Simulation summary

## orthorhombic WGd₂O₆ in P2₁2₁2₁, orthorhombic, F in an interstitial position
r²SCAN+U results
single-atom fluorine binding energy in the host: 0.88 eV
excess volume of the cell with one added F atom over the pristine cell: 7.8 Å³
ΔM_tot of the cell on adding one F atom: 1 μ_B